Computed values

Crystal  Space group  Theory  Result
Cu2NiF8  P2_1/c, No. 14  r²SCAN+U  E above hull 92 meV atom⁻¹; D_calc 4.37 g cm⁻³
K3Ce2AcS6  C2/m  r²SCAN+rVV10  E above hull 4 meV atom⁻¹; energy of cohesion 4.97 eV/atom; D_calc 3.92 g cm⁻³; DFT+SOC formation energy -2.154 eV/atom